First-principles data

ClF₆LaTi (space group P4/nmm, #129); r²SCAN; total spin moment 0.00 μB/formula unit
Ga₃GeTi₁₂ (space group Pmmm, #47); r²SCAN (remark: the magnetic order is undecided); total spin moment 1.33 μB per formula unit
CoFeIr₂ (space group P4mm, #99); r²SCAN; total magnetic moment 0.00 μB/formula unit
Sc4LiCu (space group Cmmm); PBEsol (remark: another spin order may be lower); magnetic moment 0.83 μB per formula unit
half-Heusler AuDySn; r²SCAN (remark: 4f moments left out); magnetic moment per formula unit 0.00 μB
beta-ferric molybdate; r2SCAN+U; net magnetic moment 0.00 μB per formula unit
FeSi-type osmium monosilicide; r2SCANh; magnetic moment 0.00 μB per formula unit
Bi₄Ce₃Pd₃ (space group I4̄3d, #220); PBE+D3; total magnetic moment 0.00 μB/formula unit
ScIrHCl (space group Cmcm); r2SCAN+rVV10 (remark: the magnetic order is undecided); net magnetic moment 1.06 μB/formula unit
Co2Au2O5 (space group P-3m1); r2SCAN+U (remark: the magnetic order is undecided); magnetic moment per formula unit 2.99 μB
AsSbTe₃ (space group R3m, #160); HSE06+D3; M_tot 0.00 μB per formula unit
P₂SSe₂ (space group P1, #1); r2SCAN+D4; net moment per formula unit 0.00 μB
LiMoS₂ (space group P1̄, #2); r2SCAN+rVV10; total magnetic moment per formula unit 0.00 μB
InPt₇Si₂ (space group I4/mmm, #139); r²SCAN; magnetic moment 0.00 μB per formula unit
C₁₆Ge₆Sb₂Ta₉Ti₁₁ (space group R3̄m, #166); PBEsol; magnetic moment 0.00 μB/formula unit
Bi₂CdRa₂ (space group Ibam, #72); r2SCAN+rVV10; M_tot per f.u. 0.00 Bohr magnetons